r2SCAN with HSE06 band edges gives a Nb-on-W substitution (Nb_{W}) in WY₆O₁₂ in No. 148 an emission FWHM at 300 K for electron capture in charge state 0 of 0.67 eV.
r2SCAN with HSE06 band edges predicts that a Si-on-As substitution (Si_{As}) in As₂O₅ in No. 92 (site 4a at 0.72 0.72 0) (remark: further charges may be stable) has an emission FWHM at 300 K for electron capture in charge state 0 of 0.74 eV.